Crystal & Symmetry & Theory & Remark & Result \\
\hline
CdHfBi$_2$ & R$\bar{3}$m, no. 166 & PET-OMat-S (machine-learned potential) & - & unit cell volume (hexagonal axes, Z = 3) 340.9 Å³ \\
MgPbZr$_2$O$_6$ & Pmm2, no. 25 & SevenNet-0 (machine-learned potential) & - & unit cell volume 149.2 Å³; number of formula units Z 1 \\
CoNi$_2$Cu & I4/mmm, no. 139 & LDA & - & conventional cell volume 81.73 Å³; number of atoms in the cell 8 \\
Cd7MgS7Se & R3m & PBEsol & - & cell volume V (hexagonal axes, 48 atoms) 1197 Å³ \\
AuSi & C2/m & r2SCAN & - & conventional cell volume 150.6 Å³; number of formula units Z 4 \\
MgTaVO$_6$ & Amm2, no. 38 & r2SCAN & - & unit cell volume 280.7 Å³; number of formula units Z 2 \\
TaRuAgNi & Pmmm & PBEsol & - & cell volume V (4 atoms) 56.71 Å³ \\
Rh$_2$In$_3$ & P$\bar{3}$m1, no. 164 & HSE06 & - & unit cell volume 95.37 Å³; number of atoms in the cell 5 \\
CoNiAl$_2$ & P4/mmm, no. 123 & rSCAN & - & unit-cell volume 45.84 Å³; number of atoms in the cell 4 \\
Cd2SnSe2Te & C2/m & HSE12s & - & unit cell volume 312.7 Å³; number of formula units Z 2; volume per atom 26.06 Å³ \\
ScYPt2 & P4/mmm & PBEsol & - & volume of the conventional unit cell 75.53 Å³; number of atoms in the cell 4 \\
RbGeI$_3$ & P2$_1$2$_1$2$_1$, no. 19 & r2SCAN+rVV10 & - & conventional cell volume (20 atoms) 763.6 Å³ \\
PbAl2SnO6 & I-42m & r2SCAN & - & volume of the unit cell 211.0 Å³; number of atoms in the cell 20 \\
TiRu$_2$Ge & P4/mmm, no. 123 & GAM & - & unit cell volume 55.38 Å³; number of atoms in the cell 4 \\
ZnSnN2 & P-6m2 & rVV10 & - & unit-cell volume 62.82 Å³; number of atoms in the cell 4 \\
ZnHg$_3$Se$_2$STe & Pm, no. 6 & PET-OMat-S (machine-learned potential) & - & volume of the conventional unit cell 234.7 Å³; number of formula units Z 1; volume per atom 29.33 Å³ \\
In3Mo2S7 & P-6 & optB86b-vdW & - & unit cell volume 543.8 Å³; number of formula units Z 2 \\
ZnSeO$_4$ & I4$_1$/a, no. 88 & PBEsol & doubtful: it relaxed to a cell whose proportions differ from the given one's by over 8% & unit cell volume (Z = 4) 305.1 Å³ \\
YAlSn & I4$_1$md, no. 109 & r2SCAN & - & unit-cell volume (Z = 4) 292.4 Å³; volume per atom 24.37 Å³ \\
RbFe$_2$Te$_3$ & Cmcm, no. 63 & r2SCAN+rVV10 & - & unit-cell volume (Z = 4) 753.1 Å³ \\
SnSiC$_2$ & P3m1, no. 156 & r2SCAN & - & unit-cell volume 169.1 Å³; number of formula units Z 3 \\
CuBeGaSe$_3$ & Cm, no. 8 & r2SCAN+rVV10 & - & unit cell volume 239.3 Å³; number of formula units Z 2 \\
Cs$_2$SnBrI$_5$ & I4mm, no. 107 & r2SCAN+D3(BJ)-ATM & - & volume of the unit cell (18 atoms) 779.5 Å³ \\
NpPd$_2$Si$_2$ & I4/mmm, no. 139 & PBEsol & not the ground state & volume of the conventional unit cell (10 atoms) 165.1 Å³ \\
Mg3CdO4 & Cm & HSE06 & - & unit cell volume (16 atoms) 206.1 Å³ \\
SnPbSe2 & P4/mmm & r2SCAN & - & unit-cell volume (4 atoms) 113.5 Å³ \\
Sc$_6$CrRu$_5$ & Cmmm, no. 65 & r2SCAN & - & unit cell volume (Z = 2) 400.6 Å³ \\
VIr & P21/m & SOGGA11 & - & conventional cell volume (Z = 2) 56.84 Å³ \\
orthorhombic BaCl$_2$ & - & PBEsol & - & conventional cell volume (Z = 4) 339.1 Å³ \\
VZrCN & P3m1, no. 156 & SevenNet-l3i5 (machine-learned potential) & - & cell volume V 44.49 Å³; number of formula units Z 1 \\
Nb3MoRu2 & P4/mmm & r2SCAN & - & cell volume V 96.60 Å³; number of atoms in the cell 6; volume per atom 16.10 Å³ \\
Co$_8$Ni & I4/mmm, no. 139 & r2SCAN & - & unit cell volume (18 atoms) 194.3 Å³ \\